r2SCAN meta-GGA predicts that CoCuP (P4/nmm) has a reflectance (450 nm) of 40 %, a reflectance (550 nm) of 46 %, a reflectance (633 nm) of 55 % and a reflectance (650 nm) of 56 %.

r2SCAN+rVV10 gives Zr5TaC6 (C2/m) a density of 7.78 g/cm³, an energy above competing phases of -5 meV/atom, a cohesive energy of 8.05 eV/atom and a states at Fermi level of 0.17 per eV per atom.

r2SCAN meta-GGA predicts that FeNi2Zn (I4/mmm) has a formation energy of -0.17 eV per atom.

r2SCAN+U gives PuO(PO4) (Pnma) a net magnetic moment of 0.00 μB per atom.

r2SCAN+U and HSE06 gives barium nickel fluoride (Cmc21) (remark: signs depend on the cell's orientation) a piezoelectric stress coefficient (e15) of 0.00 C/m², a piezoelectric stress coefficient (e24) of 0.59 C/m², a piezoelectric stress coefficient (e31) of -0.03 C/m², a piezoelectric stress coefficient (e32) of -0.20 C/m² and a piezoelectric stress coefficient (e33) of -0.58 C/m².

r2SCAN+U shifted to the HSE06 gap gives NaMnPdO4 (Imma) a refractive index at long wavelengths of 2.37, an electronic permittivity of 5.60, a refractive index at 589 nm of 2.56, a birefringence at long wavelengths of 0.280, a birefringence at 589 nm of 0.290 and an onset of direct absorption at 1 per μm of 2.47 eV.

r2SCAN+rVV10 predicts that monoclinic Cu6Sn5(001) deposited on tetragonal TaO2(110) has a shortest distance across of 1.93 Å and a contact potential of 0.861 eV.

r2SCAN + spin-orbit coupling predicts that p-type carriers in Sr2AuSb (Fm-3m) (remark: The undoped crystal's own electrons and holes change the coefficient by 10 μV/K or more up to 10¹⁸ per cm³ at 600 K and up to 10¹⁹ at 900 K, and the second set's often at heavier doping and lower temperature too. Those values hang on the gap, and on giving electrons and holes the same relaxation time. r2SCAN usually makes a gap too narrow. HSE06 gives these bands a gap of 0.70 eV) has a highest power factor over relaxation time (300 K) of 24 ×10¹⁰ W/(m K² s), a highest power factor over relaxation time (600 K) of 72 ×10¹⁰ W/(m K² s) and a highest power factor over relaxation time (900 K) of 120 ×10¹⁰ W/(m K² s).

r2SCAN meta-GGA predicts that Sc3Ru2PdSn3 (P-62m) has a reflectance (450 nm) of 52 %, a reflectance (550 nm) of 46 %, a reflectance (633 nm) of 46 % and a reflectance (650 nm) of 46 %.

r2SCAN meta-GGA gives Na3MoO3N (Pmn21) a mean electron effective mass of 2.50 electron masses.

HSE06 + spin-orbit coupling gives electron transport in ordered Cd0.5Zn0.5Se (Cm) a Seebeck coefficient at 900 K (doping 1e+18 per cm³) of -375 μV/K, a Seebeck coefficient at 900 K (doping 1e+19 per cm³) of -190 μV/K and a Seebeck coefficient at 900 K (doping 1e+20 per cm³) of -64 μV/K.

r2SCAN+U predicts that Fe3TiSn2(PO4)6 (R3) has a mean Bader charge (Fe) of 2.06 e, a mean Bader charge (Ti) of 2.52 e, a mean Bader charge (Sn) of 1.79 e, a mean Bader charge (P) of 3.90 e and a mean Bader charge (O) of -1.49 e.

r2SCAN meta-GGA predicts that PdTeSe (P21/m) has a computed band gap with spin-orbit coupling of 0.00 eV.

HSE06 hybrid DFT predicts that Sc5AsTe4 (Immm) has a formation energy of -1.33 eV per atom.

r2SCAN+U predicts that tetragonal iron(II) chromite (300 K) has a lattice thermal conductivity of 19 W/(m K), an isotopically pure lattice thermal conductivity of 19 W/(m K), a lattice thermal conductivity in 100 nm grains of 9.8 W/(m K), a lattice thermal diffusivity of 6.6 mm²/s, an isochoric heat capacity of 2.88 MJ/(m³ K) and a heat capacity weighted anharmonic linewidth percent of frequency of 0.91. Experiment gives FeCr2O4 (chromite, Fd-3m) a thermal conductivity of 2.52 W/(m K) (polycrystal, 298 K).

r2SCAN+rVV10 gives tetragonal Gd2BiO2(101) deposited on orthorhombic TaVO5(100) (remark: this method failed a lab check: work of separation) a work of separation of 1.84 J/m².

DFT (PBEsol) gives TaRhNi4 (F-43m) (biaxial ε∥ = -1.5%, (001) plane) a volume of 11.6 Å³ per atom.

r2SCAN meta-GGA predicts that Sc2MgAu3 (P-3m1) has a colour CIELAB (L*) of 73, a colour CIELAB (a*) of 10, a colour CIELAB (b*) of 9 and a colour CIELAB (C*) of 14.

r2SCAN meta-GGA predicts that Sc3Au2Al4 (C2/m) has a nearest neighbours (Au–Al) of 2.54 Å and a nearest neighbours (Sc–Al) of 2.95 Å.

DFT (PBEsol) predicts that PdAl2 (Fm-3m) (biaxial ε∥ = +1.2%, (001) plane) (remark: without LO-TO splitting) has a highest zone-center phonon frequency of 293 cm⁻¹.

r2SCAN + spin-orbit coupling gives electron transport in caesium telluride (Pnma) a highest power factor over relaxation time (with a coefficient of at least 100 microvolt per K, 300 K) of 2.3 ×10¹⁰ W/(m K² s), a highest power factor over relaxation time (with a coefficient of at least 100 microvolt per K, 600 K) of 6.5 ×10¹⁰ W/(m K² s) and a highest power factor over relaxation time (with a coefficient of at least 100 microvolt per K, 900 K) of 17 ×10¹⁰ W/(m K² s).

r2SCAN meta-GGA gives the (105) surface of Hf2Zn (I4/mmm) a work function of 3.98 eV.

r2SCAN shifted to the HSE06 gap + spin-orbit coupling gives CsPb3Br7 (C2/m) a refractive index at 589 nm (at 30° from c) of 2.37, a refractive index at 589 nm (at 44° from a) of 2.40 and a refractive index at 589 nm (along b) of 2.61.

r2SCAN meta-GGA gives the CoNb3S6(0001) surface (P6322) (half a plane of Co termination above 3 S) a tensile surface stress averaged over directions of -0.3 N/m.